Simulation summary

Calculations on Mn2Si(P2O7)2 [C2/c, no. 15] (T/K = 600) with r2SCAN+U yield a cubic force at classical thermal amplitudes (% of harmonic) of 19, a % of heat-carrying phonon scattering from 4ph processes of 32 and a tunnelling contribution as a percentage of thermal conductivity of 57.
Calculations on a film, in (010) orientation, of Hf-Co-Zn compound HfCo6Zn5 (approx. thickness: 12 Å, orientation: {110} (parent cubic basis), substitution: Hg for outermost Zn) with PBEsol+DMFT yield a long-time d-shell moment in the paramagnet (maximum over sites) of 0.637 Bohr magnetons, a max. instantaneous d moment of 1.471 Bohr magnetons and a quasiparticle mass enhancement of 1.949.